Compound, Space group, Case, Theory, Median velocity of phonons carrying heat along the best-conducting direction [km s⁻¹], Median lifetime of the phonons responsible for heat conduction along the easiest heat-flow direction [ps]
Ca2Sr2SbAsO, I4mm, absolute temperature 300 K, r2SCAN+rVV10, 1.9, 10